| formula | space group | functional | modulus of the indium nuclear quadrupole coupling e²Qq/h [MHz] | highest ν_NQR(In) [MHz] |
|---|---|---|---|---|
| Ca2PdIn3 | P63/mmc | r2SCAN | 170 | 28.0 |